As3 Au1 O6 (P2/m) | GGA-PBEsol | volume of the unit cell (Z = 1) 131.1 Å³ | volume per atom 13.11 Å³
Cu13 Pd2 (P-1) | MEAM (force field) | unit cell volume (15 atoms) 179.0 Å³
Ca1 Mn2 Sn2 (I4/mmm) | GGA-PBEsol | volume of the conventional unit cell (Z = 2) 216.0 Å³
Rh6 Sc1 Sn4 (P-6m2) | r2SCAN meta-GGA | volume of the conventional unit cell (Z = 1) 195.5 Å³
FeCl2 (R-3m) | rev-vdW-DF2 | unit cell volume (hexagonal axes) 183.6 Å³ | number of atoms in the cell 9
Ir1 Mo1 Ni5 W1 (Amm2) | PET-OMat-S (machine-learned potential) | cell volume V 198.9 Å³ | number of formula units Z 2
Al1 Ga1 Ni1 Pd1 (P4mm) | SCAN | unit cell volume (4 atoms) 51.51 Å³ | volume per atom 12.88 Å³
C2 Mg1 (I4/mmm) | PET-OMAD-S (machine-learned potential) | unit cell volume (Z = 2) 72.17 Å³